Q: What does HSE06 give for a carbon–fluorine defect pair (C_Ga–Fᵢ) in gallium nitride (remark: C_Ga–F_i can rearrange into a lower defect; F_i can rearrange into a lower defect)?
A: The binding energy (positive if they attract) (C_Ga(+1) + F_i(0) → C_Ga–F_i(+1)) is 1.73 eV and the binding energy (positive if they attract) (C_Ga(+1) + F_i(-1) → C_Ga–F_i(0)) is 1.51 eV.